First-principles data

* LN-type zinc metatitanate: DFT-r2SCAN magnetic moment 0.00 μB/formula unit
* AgCo₂SeCl₃ (P4̄m2): DFT-r2SCAN total magnetic moment 0.00 μB/formula unit
* Sr₂CoTaO₆ (Cm): DFT-r2SCAN total magnetic moment 0.00 μB/formula unit
* LiBaHfO2N (Cmcm): r2SCAN+rVV10 total spin moment 0.00 μB/formula unit